Computed values

Task: estimate the HSE06+SOC result for holes in the valence band of antiperovskite Y3InC.
Answer: 900 K Seebeck coefficient when doped to 1e+18 carriers per cubic centimeter -20 μV/K, 900 K Seebeck coefficient when doped to 1e+19 carriers per cubic centimeter -18 μV/K, 900 K Seebeck coefficient when doped to 1e+20 carriers per cubic centimeter 7 μV/K and 900 K Seebeck coefficient when doped to 1e+21 carriers per cubic centimeter 92 μV/K

Q: What does r2SCAN+SOC give for holes in the valence band of monoclinic Li2O2 (#12)?
A: The 900 K Seebeck coefficient when doped to 1e+18 carriers per cubic centimeter is 856 μV/K, the 900 K Seebeck coefficient when doped to 1e+19 carriers per cubic centimeter is 658 μV/K, the 900 K Seebeck coefficient when doped to 1e+20 carriers per cubic centimeter is 460 μV/K and the 900 K Seebeck coefficient when doped to 1e+21 carriers per cubic centimeter is 270 μV/K.

Q: What does r2SCAN+SOC give for electrons in As2Te2S (P-1) (remark: The undoped crystal's own electrons and holes change the coefficient by 10 μV/K or more up to 10¹⁸ per cm³ at 600 K and up to 10¹⁹ at 900 K, and the second set's often at heavier doping and lower temperature too. Those values hang on the gap, and on giving electrons and holes the same relaxation time. r2SCAN usually makes a gap too narrow. HSE06 gives these bands a gap of 0.74 eV)?
A: The 900 K Seebeck coefficient when doped to 1e+18 carriers per cubic centimeter is -224 μV/K, the 900 K Seebeck coefficient when doped to 1e+19 carriers per cubic centimeter is -292 μV/K, the 900 K Seebeck coefficient when doped to 1e+20 carriers per cubic centimeter is -243 μV/K and the 900 K Seebeck coefficient when doped to 1e+21 carriers per cubic centimeter is -66 μV/K.

Q: What does HSE06+SOC give for conduction electrons in monoclinic Pb(SeO3)2 (#14)?
A: The 900 K Seebeck coefficient when doped to 1e+18 carriers per cubic centimeter is -667 μV/K, the 900 K Seebeck coefficient when doped to 1e+19 carriers per cubic centimeter is -469 μV/K, the 900 K Seebeck coefficient when doped to 1e+20 carriers per cubic centimeter is -274 μV/K and the 900 K Seebeck coefficient when doped to 1e+21 carriers per cubic centimeter is -100 μV/K.

Task: estimate the HSE06+SOC result for holes in the valence band of monoclinic Ca4Ni3C5 (#12).
Answer: 900 K Seebeck coefficient when doped to 1e+18 carriers per cubic centimeter -16 μV/K, 900 K Seebeck coefficient when doped to 1e+19 carriers per cubic centimeter -16 μV/K, 900 K Seebeck coefficient when doped to 1e+20 carriers per cubic centimeter -15 μV/K and 900 K Seebeck coefficient when doped to 1e+21 carriers per cubic centimeter -7 μV/K

Q: What does r2SCAN+SOC give for holes in the valence band of orthorhombic Ga5As2PS3 (#25)?
A: The 900 K Seebeck coefficient when doped to 1e+18 carriers per cubic centimeter is 676 μV/K, the 900 K Seebeck coefficient when doped to 1e+19 carriers per cubic centimeter is 478 μV/K, the 900 K Seebeck coefficient when doped to 1e+20 carriers per cubic centimeter is 284 μV/K and the 900 K Seebeck coefficient when doped to 1e+21 carriers per cubic centimeter is 110 μV/K.

Task: estimate the r2SCAN+SOC result for conduction electrons in tetragonal ZrSiS (#129) (remark: The undoped crystal's own electrons and holes change the coefficient by 10 μV/K or more up to 10²⁰ per cm³ at 300 K, up to 10²¹ at 600 K and up to 10²¹ at 900 K, and the second set's often at heavier doping and lower temperature too. Those values, of which some even have their sign reversed, hang on the overlap, and on giving electrons and holes the same relaxation time. r2SCAN can close a real gap).
Answer: 900 K Seebeck coefficient when doped to 1e+18 carriers per cubic centimeter 20 μV/K and 900 K Seebeck coefficient when doped to 1e+19 carriers per cubic centimeter 19 μV/K

Q: What does r2SCAN+SOC give for holes in the valence band of monoclinic Li2PbO3 (#15)?
A: The 900 K Seebeck coefficient when doped to 1e+18 carriers per cubic centimeter is 899 μV/K, the 900 K Seebeck coefficient when doped to 1e+19 carriers per cubic centimeter is 701 μV/K, the 900 K Seebeck coefficient when doped to 1e+20 carriers per cubic centimeter is 503 μV/K and the 900 K Seebeck coefficient when doped to 1e+21 carriers per cubic centimeter is 304 μV/K.

Q: What does HSE06+SOC give for conduction electrons in orthorhombic SrCaZnSb2 (#36)?
A: The 900 K Seebeck coefficient when doped to 1e+18 carriers per cubic centimeter is -124 μV/K, the 900 K Seebeck coefficient when doped to 1e+19 carriers per cubic centimeter is -289 μV/K and the 900 K Seebeck coefficient when doped to 1e+20 carriers per cubic centimeter is -144 μV/K.

Q: What does HSE06+SOC give for conduction electrons in orthorhombic RbClO4 (#62)?
A: The 900 K Seebeck coefficient when doped to 1e+18 carriers per cubic centimeter is -557 μV/K, the 900 K Seebeck coefficient when doped to 1e+19 carriers per cubic centimeter is -360 μV/K and the 900 K Seebeck coefficient when doped to 1e+20 carriers per cubic centimeter is -174 μV/K.

Task: estimate the r2SCAN+SOC result for conduction electrons in rock salt NaI.
Answer: 900 K Seebeck coefficient when doped to 1e+18 carriers per cubic centimeter -475 μV/K, 900 K Seebeck coefficient when doped to 1e+19 carriers per cubic centimeter -280 μV/K and 900 K Seebeck coefficient when doped to 1e+20 carriers per cubic centimeter -113 μV/K

Task: estimate the HSE06+SOC result for electrons in Ag2GaBS4 (I-4).
Answer: 900 K Seebeck coefficient when doped to 1e+18 carriers per cubic centimeter -451 μV/K, 900 K Seebeck coefficient when doped to 1e+19 carriers per cubic centimeter -258 μV/K and 900 K Seebeck coefficient when doped to 1e+20 carriers per cubic centimeter -104 μV/K

Q: What does r2SCAN+SOC give for holes in Ba2GaSnAs (P21/m) (remark: The undoped crystal's own electrons and holes change the coefficient by 10 μV/K or more up to 10¹⁹ per cm³ at 300 K, up to 10²⁰ at 600 K and up to 10²⁰ at 900 K, and the second set's often at heavier doping and lower temperature too. Those values hang on the gap, and on giving electrons and holes the same relaxation time. r2SCAN usually makes a gap too narrow. HSE06 gives these bands a gap of 0.22 eV)?
A: The 900 K Seebeck coefficient when doped to 1e+18 carriers per cubic centimeter is 18 μV/K, the 900 K Seebeck coefficient when doped to 1e+19 carriers per cubic centimeter is 25 μV/K, the 900 K Seebeck coefficient when doped to 1e+20 carriers per cubic centimeter is 74 μV/K and the 900 K Seebeck coefficient when doped to 1e+21 carriers per cubic centimeter is 38 μV/K.

Task: estimate the r2SCAN+SOC result for conduction electrons in trigonal LaAlWO6 (#149).
Answer: 900 K Seebeck coefficient when doped to 1e+18 carriers per cubic centimeter -698 μV/K, 900 K Seebeck coefficient when doped to 1e+19 carriers per cubic centimeter -500 μV/K, 900 K Seebeck coefficient when doped to 1e+20 carriers per cubic centimeter -305 μV/K and 900 K Seebeck coefficient when doped to 1e+21 carriers per cubic centimeter -130 μV/K

Task: estimate the r2SCAN+SOC result for conduction electrons in cubic AuSbF6 (#225) (remark: The undoped crystal's own electrons and holes change the coefficient by 10 μV/K or more up to 10¹⁹ per cm³ at 600 K and up to 10¹⁹ at 900 K, and the second set's often at heavier doping and lower temperature too. Those values hang on the gap, and on giving electrons and holes the same relaxation time. r2SCAN usually makes a gap too narrow. HSE06 gives these bands a gap of 1.70 eV).
Answer: 900 K Seebeck coefficient when doped to 1e+18 carriers per cubic centimeter -215 μV/K, 900 K Seebeck coefficient when doped to 1e+19 carriers per cubic centimeter -219 μV/K and 900 K Seebeck coefficient when doped to 1e+20 carriers per cubic centimeter -161 μV/K

Q: What does HSE06+SOC give for conduction electrons in triclinic Ca2CrN3 (#2)?
A: The 900 K Seebeck coefficient when doped to 1e+18 carriers per cubic centimeter is -749 μV/K, the 900 K Seebeck coefficient when doped to 1e+19 carriers per cubic centimeter is -551 μV/K, the 900 K Seebeck coefficient when doped to 1e+20 carriers per cubic centimeter is -354 μV/K and the 900 K Seebeck coefficient when doped to 1e+21 carriers per cubic centimeter is -169 μV/K.

Task: estimate the r2SCAN+SOC result for holes in the valence band of trigonal HfCu2P2 (#164) (remark: The undoped crystal's own electrons and holes change the coefficient by 10 μV/K or more up to 10²¹ per cm³ at 300 K, up to 10²¹ at 600 K and up to 10²¹ at 900 K, and the second set's often at heavier doping and lower temperature too. Those values, of which some even have their sign reversed, hang on the overlap, and on giving electrons and holes the same relaxation time. r2SCAN can close a real gap).
Answer: 900 K Seebeck coefficient when doped to 1e+18 carriers per cubic centimeter -4 μV/K, 900 K Seebeck coefficient when doped to 1e+19 carriers per cubic centimeter -4 μV/K, 900 K Seebeck coefficient when doped to 1e+20 carriers per cubic centimeter -2 μV/K and 900 K Seebeck coefficient when doped to 1e+21 carriers per cubic centimeter 14 μV/K

Q: What does HSE06+SOC give for holes in the valence band of orthorhombic Ca3SbAs (#59)?
A: The 900 K Seebeck coefficient when doped to 1e+18 carriers per cubic centimeter is 599 μV/K, the 900 K Seebeck coefficient when doped to 1e+19 carriers per cubic centimeter is 408 μV/K, the 900 K Seebeck coefficient when doped to 1e+20 carriers per cubic centimeter is 219 μV/K and the 900 K Seebeck coefficient when doped to 1e+21 carriers per cubic centimeter is 85 μV/K.

Task: estimate the HSE06+SOC result for conduction electrons in cubic Ba2LuNbO6 (#225).
Answer: 900 K Seebeck coefficient when doped to 1e+18 carriers per cubic centimeter -768 μV/K, 900 K Seebeck coefficient when doped to 1e+19 carriers per cubic centimeter -570 μV/K, 900 K Seebeck coefficient when doped to 1e+20 carriers per cubic centimeter -372 μV/K and 900 K Seebeck coefficient when doped to 1e+21 carriers per cubic centimeter -177 μV/K

Q: What does r2SCAN+SOC give for conduction electrons in trigonal SrMg2BiSb (#156) (remark: The undoped crystal's own electrons and holes change the coefficient by 10 μV/K or more up to 10¹⁸ per cm³ at 900 K, and the second set's often at heavier doping and lower temperature too. Those values hang on the gap, and on giving electrons and holes the same relaxation time. r2SCAN usually makes a gap too narrow. HSE06 gives these bands a gap of 0.86 eV)?
A: The 900 K Seebeck coefficient when doped to 1e+18 carriers per cubic centimeter is -437 μV/K, the 900 K Seebeck coefficient when doped to 1e+19 carriers per cubic centimeter is -458 μV/K, the 900 K Seebeck coefficient when doped to 1e+20 carriers per cubic centimeter is -268 μV/K and the 900 K Seebeck coefficient when doped to 1e+21 carriers per cubic centimeter is -97 μV/K.

Q: What does r2SCAN+SOC give for holes in the valence band of köttigite (Zn3(AsO4)2·8H2O) (remark: The holes are so heavy that they may hop rather than move in bands, which the calculation assumes)?
A: The 900 K Seebeck coefficient when doped to 1e+18 carriers per cubic centimeter is 815 μV/K, the 900 K Seebeck coefficient when doped to 1e+19 carriers per cubic centimeter is 617 μV/K, the 900 K Seebeck coefficient when doped to 1e+20 carriers per cubic centimeter is 419 μV/K and the 900 K Seebeck coefficient when doped to 1e+21 carriers per cubic centimeter is 222 μV/K.

Task: estimate the HSE06+SOC result for holes in the valence band of rhombohedral As2TeSe2 (#160).
Answer: 900 K Seebeck coefficient when doped to 1e+18 carriers per cubic centimeter 100 μV/K, 900 K Seebeck coefficient when doped to 1e+19 carriers per cubic centimeter 480 μV/K, 900 K Seebeck coefficient when doped to 1e+20 carriers per cubic centimeter 317 μV/K and 900 K Seebeck coefficient when doped to 1e+21 carriers per cubic centimeter 139 μV/K

Q: What does r2SCAN+SOC give for holes in BaAl2Te2Se2 (Cccm)?
A: The 900 K Seebeck coefficient when doped to 1e+18 carriers per cubic centimeter is 660 μV/K, the 900 K Seebeck coefficient when doped to 1e+19 carriers per cubic centimeter is 462 μV/K, the 900 K Seebeck coefficient when doped to 1e+20 carriers per cubic centimeter is 267 μV/K and the 900 K Seebeck coefficient when doped to 1e+21 carriers per cubic centimeter is 96 μV/K.

Task: estimate the HSE06+SOC result for conduction electrons in hexagonal La3ZnAlS7 (#173).
Answer: 900 K Seebeck coefficient when doped to 1e+18 carriers per cubic centimeter -692 μV/K, 900 K Seebeck coefficient when doped to 1e+19 carriers per cubic centimeter -493 μV/K, 900 K Seebeck coefficient when doped to 1e+20 carriers per cubic centimeter -296 μV/K and 900 K Seebeck coefficient when doped to 1e+21 carriers per cubic centimeter -109 μV/K